Computed values

Compound; Space group; Functional; Mean electron effective mass [m_e]
CuSeF6; P-1; r²SCAN; 1.50